## TiWO5 (space group I4mm)
DFT-PBE results
lowest optical-branch frequency at the BZ center (negative for an imaginary mode): -175.7 cm^-1

## trigonal NbTaSi (space group P3m1)
DFT-r2SCAN results
lowest optical-branch frequency at the BZ center (negative for an imaginary mode): 137.6 cm^-1
ρab (phonon-limited, 300 K): 18.41 μΩ·cm
phonon-limited resistivity along the c axis at 300 K: 28.68 μΩ·cm
λ: 0.442
electron MFP at 300 K: 7.769 nm

## hexagonal VTaN2 (space group P-6m2)
DFT-r2SCAN results
lowest optical-branch frequency at the BZ center (negative for an imaginary mode): 172.0 cm^-1
ρab (phonon-limited, 300 K): 28.41 μΩ·cm
phonon-limited resistivity along the c axis at 300 K: 24.17 μΩ·cm
λ: 0.214
electron MFP at 300 K: 10.62 nm

## famatinite-type InGa3P4 (space group I-42m)
DFT-PBEsol results
lowest optical-branch frequency at the BZ center (negative for an imaginary mode): 85.02 cm^-1
average κL at 300 K: 48.12 W/m·K
κL perpendicular to c at 300 K: 49.66 W/m·K
κph ∥ c at 300 K: 45.02 W/m·K
orientation-averaged phonon thermal conductivity at 300 K for isotopically pure material: 50.29 W/m·K